Calculated properties

La2Mg17 (space group P6_3/mmc) was studied in r2SCAN meta-GGA, where its N_5d(EF) of La in states/(eV·La atom) equals 1.39 and its N_4f(EF) of La in states/(eV·La atom) equals 0.097.

Within r²SCAN+rVV10, amorphous Hf52Al32Zr16 oxide (remark: a learned potential made the glass) is found to have a clamped-ion relative permittivity of 3.99 and an ε_static of 16.5.

Within r²SCAN+rVV10 with HSE06 band edges, a F substitutional on Te in sulvanite-type copper tantalum telluride (remark: further charges may be stable) is found to have an E_ZPL (hole capture, initial charge -1) of 1.42 eV, a lattice reorganization energy λ (h⁺ capture, initial q = -1) of 0.04 eV, a PL band maximum ħω_max for radiative capture of a VBM hole in charge state -1 of 1.38 eV and an emission linewidth at room temperature for hole capture by the -1 charge state of 0.10 eV.

Sr4Zn3Si (space group Pmm2) was studied in r2SCAN meta-GGA, where its avg. Bader charge (Sr) equals 1.26 e, its avg. Bader charge (Zn) equals -1.12 e and its avg. Bader charge (Si) equals -1.69 e.

Within SOGGA, TlGaAl3As5 (space group Imm2) (remark: doubtful: it includes the strain energy of another functional's geometry) is found to have an E_form of -0.2 eV per atom.

Within rVV10, C18H10Cl2O2S2 (space group P-1) (-1.2% uniaxial strain along [100]) (remark: doubtful) is found to have an effective mass of electrons of 5.52 m_e.

Within rev-vdW-DF2, HfSnS3Se (space group Cm) (-2.4% uniaxial strain along [010]) is found to have a cell volume per atom of 23 A^3/atom.

Within r²SCAN+rVV10, C4H6Cl4Cu4N4 (space group P2_1/c) is found to have a mean Bader atomic volume of copper of 13.4 Å3, a mean Bader atomic volume of carbon of 8.2 Å3, a mean Bader atomic volume of nitrogen of 11.8 Å3, a mean Bader atomic volume of hydrogen of 6.2 Å3 and a mean Bader atomic volume of chlorine of 26.3 Å3.

Within r²SCAN+rVV10, AuInBi (space group C2/m) is found to have an interband ε2 at 3 eV of 9.6 and an interband ε2 at 5 eV of 4.5.

Within HSE06 hybrid DFT, C8H22CeCl3O3 (space group P-1) is found to have a calculated Eg of 4.7 eV.

a film of ZrRu (110) [Pm-3m] on Si2N2O (010) [Cmc2_1] was studied in r²SCAN+rVV10, where its shortest nearest-neighbor distance across the interface equals 2.22 angstrom and its interface dipole barrier equals -0.15 eV.

A N substitutional on O in calcium orthostannate (space group Imma) (site 8h at 0 0.04 0.25) was studied in HSE06 hybrid DFT, where its acceptor ionization energy (0/−) equals 2.33 eV and its (0/−) defect level below the bottom of the conduction band equals 1.41 eV.

Y4Ir3Pd (space group P4/mmm) was studied in r2SCAN meta-GGA, where its avg. Bader charge (Y) equals 1.68 e, its avg. Bader charge (Ir) equals -1.83 e and its avg. Bader charge (Pd) equals -1.25 e.

Within r²SCAN+rVV10, GeP2S6 (space group R3) (at 600 K) is found to have a median vg (heat carriers, highest-κ direction) of 3.0 km/s and a median τ of heat-carrying phonons along the κ_max direction of 8.8 ps.

Hf3TiAu6 (space group Amm2) was studied in PET-OMat-S (machine-learned potential), where its cell volume per atom equals 19 A^3/atom.

Within r2SCAN meta-GGA, YAsO3 (space group P2_1/c) is found to have a rigidity modulus of 54 GPa and an elastic modulus (E) of 136 GPa.

Within PBEsol+DMFT, Cr5Cu (space group P2/m) is found to have a long-time d-shell moment in the paramagnet (maximum over sites) of 0.473 μB, a maximum short-time (τ = 0) d-shell moment of 2.095 μB and a quasiparticle mass renormalisation of 1.365.

NbNiAl (space group Imma) was studied in r2SCAN meta-GGA, where its plasma energy ħω_p equals 2.73 eV, its root mean square (RMS) electron velocity on the Fermi surface equals 2.95 ×10⁵ m/s, its electrical resistivity times electron MFP equals 21.6 ×10⁻¹⁶ Ω m², its ħω_p,min equals 2.66 eV, its ħω_p (max) equals 2.82 eV and its ρλ product along the best axis equals 19.8 ×10⁻¹⁶ Ω m².

Within r2SCAN meta-GGA, V3SiC2 (space group P6_3/mmc) is found to have a single-crystal elastic constant C11 of 370 GPa, a single-crystal elastic constant C12 of 134 GPa, a single-crystal elastic constant C13 of 186 GPa, a single-crystal elastic constant C33 of 389 GPa and a single-crystal elastic constant C44 of 178 GPa.

Within DFT (PBEsol), tantalum (space group Pm-3n) is found to have an electronic density of states near the Fermi level (within about 0.2 eV) of 0.991 states/eV per atom.

Within r²SCAN+U+rVV10, Rb2TlMoCl6 (space group P2_1/m) is found to have an E_hull of 15 meV atom⁻¹, a ρ_calc of 3.73 g cm⁻³ and a formation enthalpy with spin-orbit coupling of -1.660 eV per atom.

Cu5Au4Al (space group P-1) was studied in r2SCAN meta-GGA, where its N_3d(EF) of Cu in states/(eV·Cu atom) equals 0.10, its N_5d(EF) of Au in states/(eV·Au atom) equals 0.094 and its N_3p(EF) of Al in states/(eV·Al atom) equals 0.48.

Ca2YIn9 (space group P4/mmm) was studied in r2SCAN meta-GGA, where its plasma energy ħω_p equals 6.18 eV, its root mean square (RMS) electron velocity on the Fermi surface equals 9.14 ×10⁵ m/s, its electrical resistivity times electron MFP equals 12.6 ×10⁻¹⁶ Ω m², its ħω_p,min equals 6.01 eV, its ħω_p (max) equals 6.26 eV and its ρλ product along the best axis equals 12.2 ×10⁻¹⁶ Ω m².

a film of Ta2AlC (0001) [P6_3/mmc] on MgIn2S4 (100) [Fd-3m] was studied in r²SCAN+rVV10, where its shortest nearest-neighbor distance across the interface equals 2.41 angstrom.

Within r2SCAN meta-GGA, Ag5Zn2Al5 (space group C2/m) is found to have a calculated Eg of 0.0 eV.

Y2Pt4InAl (space group P-3m1) was studied in r2SCAN meta-GGA, where its E_form equals -1.1 eV per atom.

Within r²SCAN with HSE06 band edges, interstitial Te in Ta2O3(TeO3)2 (space group P21/c) (in the growth that favours it most) (remark: further charges may be stable) is found to have a formation energy with the Fermi level at midgap of 1.80 eV.

Within r2SCAN meta-GGA, Pd8Si (space group I4/mmm) is found to have an average interband ε₂ between 800 and 2500 nm of 47.

Within r2SCAN meta-GGA, Ta3SiN (space group Cmcm) is found to have a rigidity modulus of 132 GPa, an elastic modulus (E) of 339 GPa, a Poisson ratio of 0.29, a ρ_calc of 14 g cm⁻³, a bulk modulus B of 264 GPa and an elastic anisotropy (universal index) of 0.20.

LaCrAl11 (space group C2/m) was studied in r2SCAN meta-GGA, where its highest spin moment in any atom-centred sphere equals 2.47 μB.

A neutral vacancy on the In sublattice (site 5 of 6) in In3NPSb (space group Cm) (36-atom cell) was studied in DFT (PBEsol), where its electronic density of states near the Fermi level (within about 0.4 eV) equals 0.159 states/eV per atom.

Within r2SCAN meta-GGA, RbLaCr2O8 (space group P4/nnc) is found to have a calculated Eg^dir of 2.74 eV.